r2SCAN+rVV10 run on tetragonal Cl5FSnTl2 (I4mm, No. 107) finished: me* = 0.52 mₑ
r2SCAN+rVV10 run on monoclinic F12Sb2Sr (C2, No. 5) finished: me* = 0.83 mₑ
HSE06+SOC run on Ag2CuSbS4 (I-42m) finished: me* = 0.17 mₑ
MVS run on orthorhombic Al3BP4 (Amm2, No. 38) (remark: doubtful) finished: me* = 0.52 mₑ
r²SCAN run on orthorhombic lanthanum lutetium oxide (Pnma, No. 62) finished: me* = 3.00 mₑ
r2SCAN+U run on monoclinic O5Ti2V (C2/c, No. 15) finished: me* = 1.70 mₑ
HSE06+D3 run on triclinic C8H9NOS (P-1, No. 2), under 3 GPa pressure (remark: doubtful) finished: me* = 3.58 mₑ
r2SCAN+U run on trigonal Ba3Fe2GdO9 (P3m1, No. 156) finished: me* = 3.50 mₑ
r²SCAN run on orthorhombic Cd3Mg2Se6Zn (C222, No. 21) finished: me* = 0.15 mₑ
r2SCAN+rVV10 run on hexagonal As2Na3SbSr3 (P-62m, No. 189) finished: me* = 0.23 mₑ
r²SCAN run on monoclinic AcH4Ir (C2/c, No. 15) finished: me* = 0.34 mₑ
r²SCAN run on Cs2Ag3I2Br3 (C2/m) finished: me* = 0.32 mₑ
r2SCAN+U run on monoclinic Br6Hg3Te2U (C2/m, No. 12) finished: me* = 11.00 mₑ
GGA-PBEsol run on monoclinic CdInLiSe3 (Cm, No. 8) finished: me* = 0.14 mₑ
r2SCAN+U run on β-MnO5Te2 finished: me* = 1.10 mₑ
r2SCAN+rVV10 run on CsKCa2Bi2 (P4mm) finished: me* = 0.21 mₑ